Calculated properties

Formula, Space group, Method, Absorption of a small sphere in water (400 to 700 nm) [μm²/μm³], Absorption of a small sphere in water (700 to 1350 nm) [μm²/μm³]
N4 Sc3 Zr1, "Cmmm, no. 65", r2SCAN, 4.1, 34
Ba1 Ni1 Sr1 Zn1, "R3m, no. 160", r2SCAN+rVV10, 32, 7.7